Computed values

PBEsol+DMFT gives MnP-type vanadium(II) sulfide (VS) a coefficient of the T-linear term in the electronic heat capacity of 7.344 mJ/(mol K²).

PET-OMAD-S (machine-learned potential) gives lanthanum oxytelluride (La$_{2}$O$_{2}$Te) in I4/mmm a lowest q = 0 optical phonon frequency ν$_{opt}$ (minus sign if imaginary) of 63.71 1/cm, a mean linear expansion coefficient α at 300 K of 17.22 ppm/K, an in-plane (⊥ c) coefficient of linear thermal expansion at 300 K of -4.436 ppm/K, a linear thermal expansivity along c at 300 K of 60.52 ppm/K, a heat-capacity-weighted average of the mode Grüneisen parameters at 300 K of 1.887 and a heat capacity at constant pressure (300 K) of 117.50 J/(mol K).

r²SCAN predicts that IrCsO$_{3}$ in P6$_{3}$/mmc has a convex hull distance ΔE$_{hull}$ of 0.0 meV/atom, a cohesive energy E$_{c}$ of 4.44 eV atom⁻¹, a Fermi-level density of states of 0.46 per eV per atom, a bare Sommerfeld coefficient of 5.45 mJ/(mol K²), a crystal density of 6.82 g/cm3 and a SOC-corrected formation energy of -1.194 eV atom⁻¹.

r²SCAN predicts that Y6AsO12 in R-3 has a convex hull distance ΔE$_{hull}$ of 69 meV/atom, a cohesive energy E$_{c}$ of 6.55 eV atom⁻¹, a Fermi-level density of states of 0.46 per eV per atom, a bare Sommerfeld coefficient of 20.5 mJ/(mol K²) and a crystal density of 5.34 g/cm3.

PBEsol+DMFT predicts that the (10-10) surface plane of Al$_{4}$RhIr$_{2}$Ca in R-3m (4.9 Å film) has a coefficient of the T-linear term in the electronic heat capacity of 9.128 mJ/(mol K²).

r²SCAN gives NiTmGe in Pnma a convex hull distance ΔE$_{hull}$ of 0.0 meV/atom, a Fermi-level density of states of 0.49 per eV per atom, a bare Sommerfeld coefficient of 3.48 mJ/(mol K²) and a crystal density of 9.85 g/cm3.

r2SCAN+rVV10 gives BiGeTe$_{3}$ in P-31m a vibrational contribution to the entropy at 50 K of 50.0 J/(mol K), a vibrational contribution to the entropy at 100 K of 109.5 J/(mol K), a vibrational contribution to the entropy at 200 K of 185.5 J/(mol K), a vibrational contribution to the entropy at 298 K of 233.5 J/(mol K), a vibrational contribution to the entropy at 600 K of 319.0 J/(mol K) and a vibrational contribution to the entropy at 1000 K of 382.5 J/(mol K).

r2SCAN+U gives Sr2AlVO5 in Ima2 a Cv (T = 50 K) of 25.2 J/(mol K), a Cv (T = 100 K) of 73.8 J/(mol K), a Cv (T = 200 K) of 139.5 J/(mol K), a Cv (T = 298 K) of 173.7 J/(mol K), a Cv (T = 600 K) of 207.9 J/(mol K) and a Cv (T = 1000 K) of 217.8 J/(mol K).